formula, symmetry, case, functional, remark, result
Ti17O24N6, C2, -, r2SCAN+U shifted to the HSE06 gap, -, calculated offset of the absorption onset above the band gap 0.05 eV; direct absorption edge (α = 10 μm⁻¹) 1.18 eV; coefficient of direct absorption for 589 nm light 2.5 per μm; maximum theoretical PV efficiency for a 0.5-micrometer-thick absorber (direct absorption only) 29.6 %
Al4La2O9, "Pbam, #55", -, r²SCAN, -, shortest Al–O distance 1.74 Å; shortest La–O distance 2.30 Å
Al2Ag8Mg, "C2/m, #12", -, r²SCAN, -, bulk elastic modulus 101 GPa
InAuTi, "F-43m, #216", -, r²SCAN, -, energy above the convex hull 4 meV/atom; cohesive energy per atom 3.89 eV per atom; ρ_calc 9.60 g/cm³; ΔEf with SOC -0.425 eV per atom
ScBaO2F, "P4/mmm, #123", -, r²SCAN, has imaginary modes, largest imaginary phonon frequency -68 1/cm; phonon cut-off frequency ν_max 693 1/cm; highest LO phonon frequency at Γ 655 1/cm
IrSr2O3, "Immm, #71", "(100) facet, 7.3 Å slab", HSE06, -, calculated energy band gap 0.00 eV
Nb3SeI3Cl4, P3m1, -, DD-r2SCANH with spin-orbit coupling, -, excess of the smallest direct bandgap over the fundamental bandgap at the DD-r2SCANH level 0.05 eV
GaInSr, "C2/m, #12", -, r²SCAN, -, stiffness matrix element C11 82.5 GPa; stiffness matrix element C12 21.4 GPa; stiffness matrix element C13 18.3 GPa; stiffness matrix element C22 78.4 GPa; stiffness matrix element C23 32.6 GPa; stiffness matrix element C33 81.7 GPa
VWS2Se2, "P3m1, #156", -, r2SCAN+D3(BJ), -, net magnetization 0.16 μ_B/atom
WCu4, Pm, "neutral Cu vacancy (next to 8 Cu and 2 W), 30-atom cell", vdW-DF-cx, -, density of states within about 0.4 eV of the Fermi energy 0.561 states/eV per atom
Ge2Po2TeS, "P-1, #2", "SL with (m, n) = (2, 2)", OFR2, -, density of states within about 0.4 eV of the Fermi energy 0.367 states/eV per atom
TbMg(110) (Pm-3m) on TmIn3(110) (Pm-3m), -, -, r2SCAN+rVV10, -, work of separation per unit area 2.04 J m-2; minimum distance across the interface d_min 2.92 Å; contact potential difference (CPD) -0.318 eV
CoRhIrV, "Pmmm, #47", -, GGA-PBEsol, -, calculated energy band gap 0.00 eV
Cu2SrBS4, "I-42m, #121", -, r²SCAN, -, plasma energy 2.17 eV; √⟨v_F²⟩ 2.67 ×10⁵ m/s; λ × ρ0 30.0 ×10⁻¹⁶ Ω m²; smallest intraband plasma frequency 2.09 eV; largest principal value of ωp 2.20 eV; ρλ along the most favorable axis 29.1 ×10⁻¹⁶ Ω m²
ZnIrAsO6, P-31c, -, r²SCAN, -, bulk elastic modulus 161 GPa
ordered Sc0.5Al0.5N, "Cm, #8", -, LAK, -, ΔEf -1.59 eV per atom
Ag2CaGeSe4, "I222, #23", -, r2SCAN with spin–orbit coupling, "The undoped crystal's own electrons and holes change the coefficient by 10 μV/K or more up to 10¹⁸ per cm³ at 300 K, up to 10¹⁹ at 600 K and up to 10¹⁹ at 900 K, and the second set's often at heavier doping and lower temperature too. Those values hang on the gap, and on giving electrons and holes the same relaxation time. r2SCAN usually makes a gap too narrow. HSE06 gives these bands a gap of 0.63 eV", undoped conductivity σ divided by scattering time τ at 300 K 0.028 ×10¹⁸ per Ω m s; undoped conductivity σ divided by scattering time τ at 600 K 0.51 ×10¹⁸ per Ω m s; undoped conductivity σ divided by scattering time τ at 900 K 1.7 ×10¹⁸ per Ω m s
AlDy2FrO5, "I4/mcm, #140", -, r²SCAN, -, ΔEf -3.05 eV per atom
In2Te5(I), "Cc, #9", -, r2SCAN+rVV10, -, calculated min. direct gap 1.27 eV; bandgap calculated with spin–orbit coupling (SOC) 0.96 eV
P-6m2 WN(10-10) on C2/m Sb2AsS2(20-1), -, -, r2SCAN+rVV10, this method failed a lab check: work of separation, work of separation per unit area 0.55 J m-2
Mg7SiN6, "Ibam, #72", -, r²SCAN, -, shear elastic modulus 90.1 GPa; Young's modulus E 220 GPa; lateral contraction ratio ν 0.22; ρ_calc 2.96 g/cm³; bulk modulus −V(∂P/∂V) 127 GPa; universal anisotropy index A^U 0.48
SrMgZn, P4/nmm, "(101) surface, 7.9 Å film", N12, doubtful: it includes the strain energy of another functional's geometry, surface energy γ 0.75 J m-2
TmO2H2Cl, "Pnma, #62", 300 K, r2SCAN+rVV10, -, frequency ω at which the normalized cumulative κL of 100 nm grains reaches 50% 78 1/cm
orthorhombic Ru2Ge3, -, -, r²SCAN, -, electron density-of-states effective mass 3.0 mₑ; conduction-band effective DOS at 300 K 1.3e+20 cm⁻³; CB1–CB2 separation 0.00 eV; mh* 0.26 mₑ; effective hole mass for density of states calculations 0.29 mₑ; VB effective density of states at 300 K 3.9e+18 cm⁻³